When Bi2CoSnO6 [P21/c, #14] is calculated with r²SCAN+U+rVV10, the volume of the conventional unit cell (Z = 2) is 254.4 Å³.